First-principles data

At the r2SCAN level, RhCsF6 in R-3 shows an electrons per atom (filled shells, Cs 5p) of 6.0, a band centre from the valence band top (filled shells, Cs 5p) of -5.09 eV, an electrons per atom (filled shells, Rh 4d) of 6.3, a band centre from the valence band top (filled shells, Rh 4d) of -4.72 eV, an electrons per atom (filled shells, F 2p) of 5.5 and a band centre from the valence band top (filled shells, F 2p) of -3.29 eV.

According to MACE-MPA-0 (machine-learned potential), Al4Ti3O12 in R-3 (remark: without LO-TO splitting) has a highest zone-center phonon frequency of 771 cm-1.

According to r2SCAN, NiSbAs in P2/m has an electrons per atom (filled shells, As 4s) of 1.8, a band centre from the Fermi level (filled shells, As 4s) of -11.06 eV, an electrons per atom (filled shells, As 4p) of 3.5 and a band centre from the Fermi level (filled shells, As 4p) of -3.56 eV.

At the r2SCAN level, gadolinium oxycarbonate (Gd2O2(CO3)) in Ama2 shows a calculated band gap of 4.53 eV.

According to r²SCAN+rVV10, Rh(001) on top of Ta3N5(011) (pseudobrookite structure) (remark: this method failed its lab check) has a work of separation of 2.68 J/m², a work of adhesion (at most twice the metal's surface energy) of 2.68 J/m² and a contact angle of 97 degrees.

According to r²SCAN+rVV10, Pm-3m VRh3(110) on Fd-3m MgSc2S4(110) (remark: this method failed a lab check: work of separation) has a work of separation of 2.17 J/m².

According to r2SCAN, the (310) surface of NiP in Fm-3m (no spin) has a surface energy of 0.37 J/m2.

At the r²SCAN with hybrid band edges level, amorphous La0.9Sr0.1O1.45 on Si (remark: a learned potential made the glass; this method failed its lab check) shows a hole barrier of 2.245 eV.

At the r2SCAN level, Pd2RuF8 in C2/m shows an elastic constant (C11) of 98.7 GPa, an elastic constant (C12) of 24.5 GPa, an elastic constant (C13) of 28.7 GPa, an elastic constant (C22) of 160 GPa, an elastic constant (C23) of 42.7 GPa and an elastic constant (C33) of 150 GPa.

At the r²SCAN+U level, mullite-type Mn2BiO5 (T/K = 600) shows a lattice thermal conductivity (a) of 2.3 W/(m K), a lattice thermal conductivity (b) of 3.1 W/(m K) and a lattice thermal conductivity (c) of 3.1 W/(m K).

According to r²SCAN + SOC, CdRbCs2F5 in Immm has a valence spin splitting of 0.00 meV, a valence spin splitting coefficient α of 0.00 eV Å, a conduction spin splitting of 0.00 meV and a conduction spin splitting coefficient α of 0.00 eV Å.

According to r2SCAN, Ni5In3Ge2 in Cmcm has a plasma frequency of 4.42 eV, a rms Fermi velocity of 5.31 ×10⁵ m/s, a resistivity times mean free path of 14.1 ×10⁻¹⁶ Ω m², a lowest plasma frequency of 3.19 eV, a highest plasma frequency of 5.79 eV and a resistivity times mean free path along best axis of 9.21 ×10⁻¹⁶ Ω m².